DFT results

At the PBE+U level, Cr1 Na3 O4 Rb2 (space group #72) shows a cell volume V of 765.2 Å³ and a number of atoms in the cell of 40.
At the GGA-PBE level, Ba1 Ga2 Ir2 (space group #139) shows a cell volume V of 209.0 Å³ and a number of formula units Z of 2.
At the HSE level, N2 O1 Zr2 (space group #12) shows a cell volume V (Z = 4) of 279.1 Å³.
According to r²SCAN, Ti3Ga (space group Pmmn) has a cell volume V (8 atoms) of 129.8 Å³.
At the GGA-PBEsol level, Li1 Na5 S3 (space group #44) shows a cell volume V of 391.3 Å³ and a number of formula units Z of 2.
At the AM05 level, Ge1 O2 (space group #141) shows a cell volume V (12 atoms) of 127.0 Å³.
At the r2SCAN+rVV10 level, B1 H5 P2 (space group #1) shows a cell volume V of 89.20 Å³, a number of formula units Z of 1 and a volume per atom of 11.15 Å³.
According to GGA-PBE, RuRhAl2 (space group P4/mmm) has a cell volume V of 54.24 Å³ and a number of atoms in the cell of 4.
According to GGA-PBE, hexagonal CsMgCl3 (space group P63/mmc) has a cell volume V of 299.7 Å³ and a number of atoms in the cell of 10.
According to GGA-PBEsol, Ag4 Br1 Cl3 (space group #38) has a cell volume V of 440.2 Å³, a number of formula units Z of 2 and a volume per atom of 27.51 Å³.
At the PBE+D3(BJ) level, Br1 Cl3 Ti1 (space group #1) shows a cell volume V of 259.0 Å³ and a number of atoms in the cell of 10.
At the HISS level, Al3 Ga1 N2 P2 (space group #35) shows a cell volume V of 235.8 Å³ and a number of atoms in the cell of 16.
According to GGA-PBE, B4 S3 Ti5 (space group #187) has a cell volume V (Z = 1) of 138.4 Å³.
At the r²SCAN level, Ca1 Li4 P2 (space group #166) shows a cell volume V (hexagonal axes) of 347.8 Å³ and a number of atoms in the cell of 21.
At the r²SCAN level, Ca1 Hf1 O8 V2 (space group #119) shows a cell volume V of 299.0 Å³ and a number of formula units Z of 2.
At the r2SCAN+rVV10 level, KLiTl2Cl8 (space group I-4) shows a cell volume V of 643.9 Å³ and a number of formula units Z of 2.
According to r2SCAN+rVV10, Sn2Nb2O5 (space group C2/m) has a cell volume V of 2406 Å³ and a number of atoms in the cell of 144.
According to DFT-LDA, C14 ScMn2 (space group P63/mmc) has a cell volume V of 155.1 Å³ and a number of atoms in the cell of 12.
According to PET-OMAD-S (machine-learned potential), Ag1 Cu2 Zn3 (space group #123) has a cell volume V of 79.50 Å³ and a number of formula units Z of 1.
According to vdW-DF3-opt1, B1 O4 Ta1 (space group #216) has a cell volume V (24 atoms) of 442.7 Å³.
According to r2SCAN+D3(BJ), Ba5 Mg1 (space group #12) has a cell volume V of 673.3 Å³ and a number of formula units Z of 2.
According to rVV10, Kr (space group #225) has a cell volume V of 169.1 Å³ and a number of atoms in the cell of 4.
According to HSE, Y2ScAlN4 (space group Pmmm) has a cell volume V of 99.72 Å³ and a number of atoms in the cell of 8.
According to r²SCAN, Ga1 Hf1 Pt1 (space group #190) has a cell volume V (18 atoms) of 309.6 Å³ and a volume per atom of 17.20 Å³.
At the GFN1-xTB (tight binding) level, Al3 As2 Ga1 P1 Sb1 (space group #1) shows a cell volume V of 183.0 Å³, a number of atoms in the cell of 8 and a volume per atom of 22.87 Å³.
According to MACE-MPA-0 (machine-learned potential), Br3 Cl3 Cs2 Sr2 (space group #115) has a cell volume V (10 atoms) of 404.6 Å³.
According to PBE+D3(BJ), Bi1 Sb1 Se1 Te2 (space group #8) has a cell volume V of 617.2 Å³, a number of formula units Z of 4 and a volume per atom of 30.86 Å³.
According to rev-vdW-DF2, sudovikovite (PtSe2) has a cell volume V (Z = 1) of 64.09 Å³ and a volume per atom of 21.36 Å³.
According to r²SCAN, Na2SnOsO6 (space group R3) has a cell volume V (hexagonal axes) of 388.5 Å³, a number of atoms in the cell of 30 and a volume per atom of 12.95 Å³.
At the r²SCAN level, YCu4Si2 (space group Cmmm) shows a cell volume V (Z = 2) of 202.3 Å³ and a volume per atom of 14.45 Å³.
At the BLYP level, MoSi2-type Hf2Cu (space group I4/mmm) shows a cell volume V of 117.1 Å³ and a number of atoms in the cell of 6.
According to SevenNet-0 (machine-learned potential), CsCl-type CoSi (space group #221) has a cell volume V (2 atoms) of 21.56 Å³.